Computed values

r2SCAN meta-GGA run on AgPtBr2F4 [C2/m, No. 12] finished: total DOS at the Fermi energy calculated with SOC = 0.39 per eV per atom
r²SCAN+rVV10 run on amorphous SiCaOxNy (Si:Ca = 91:9, O:N = 71:29) (remark: a learned potential made the glass) finished: mass density (ρ) = 2.58 g/cm^3
r²SCAN+rVV10 shifted to the HSE06 gap run on MgSn3Cl8 [C222, No. 21] finished: calculated onset–gap separation (E_onset − E_gap) = 0.05 eV, photon energy at which the direct absorption coefficient reaches 10 μm⁻¹ = 2.72 eV, α_direct at λ = 589 nm = 0.00 per μm, photovoltaic efficiency limit of a 0.5 μm film from direct optical transitions = 13.2 %
LDA (VWN) run on CmCl3 [P6_3/m, No. 176] finished: total magnetic moment per atom = 1.75 μB per atom